First-principles data

Crystal, Functional, Remark, "Φm,eff [eV]"
GaPt/amorphous ZrO2 interface, r2SCAN meta-GGA, a learned potential made the glass; this method failed a lab check: effective work function on HfO₂, 4.228
"largely disordered AlHf/amorphous Al2O3 interface, with 7 O/nm² at the interface", r2SCAN meta-GGA, a learned potential made the glass; this method failed its lab check, 3.452